NaAlGe (P4/nmm)
functional: r²SCAN
ΔE<sub>f</sub>: -0.27 eV per atom

Hf<sub>3</sub>NbAl<sub>2</sub>C<sub>2</sub> (P3m1)
functional: r²SCAN
ΔE<sub>f</sub>: -0.75 eV per atom

UH2I2Cl2 (C2/m)
functional: r²SCAN+rVV10
ΔE<sub>f</sub>: -1.13 eV per atom

Pb4Ir2Pt2C3N (Fmmm)
functional: HSE
ΔE<sub>f</sub>: 0.71 eV per atom

LiV<sub>4</sub>OF<sub>15</sub> (Amm2)
functional: r²SCAN+U+rVV10
ΔE<sub>f</sub>: -2.93 eV per atom

MoIrCuAl<sub>5</sub> (P3m1)
functional: GGA-PBEsol
ΔE<sub>f</sub>: -0.32 eV per atom

LaRuRh<sub>2</sub>Si<sub>2</sub> (Imma)
functional: LDA
ΔE<sub>f</sub>: -0.96 eV per atom

WNb2MoAs4 (Pmm2)
functional: LDA
remark: doubtful: it includes the strain energy of another functional's geometry
ΔE<sub>f</sub>: -0.38 eV per atom

Mg<sub>2</sub>Be<sub>3</sub>SSe<sub>4</sub> (R3m)
functional: GGA-PBEsol
ΔE<sub>f</sub>: -0.91 eV per atom

Sc<sub>2</sub>ZrCo<sub>2</sub> (C2/c)
functional: r²SCAN
ΔE<sub>f</sub>: -0.12 eV per atom

Sc<sub>6</sub>As<sub>3</sub>P<sub>2</sub>Se (C2/m)
functional: r²SCAN
ΔE<sub>f</sub>: -1.70 eV per atom

CrTiH<sub>5</sub> (Immm)
functional: HSE
remark: doubtful: it includes the strain energy of another functional's geometry
ΔE<sub>f</sub>: 0.05 eV per atom

CuInSiTe4 (I-4)
functional: HSE
ΔE<sub>f</sub>: -0.29 eV per atom

Ba<sub>2</sub>PuTaO<sub>6</sub> (Fm-3m)
functional: r²SCAN
ΔE<sub>f</sub>: -3.31 eV per atom

brunogeierite (iron orthogermanate)
functional: GGA-PBEsol
ΔE<sub>f</sub>: -1.27 eV per atom

Ti<sub>2</sub>MoCu (Fm-3m)
functional: WC
remark: doubtful: it includes the strain energy of another functional's geometry
ΔE<sub>f</sub>: -0.12 eV per atom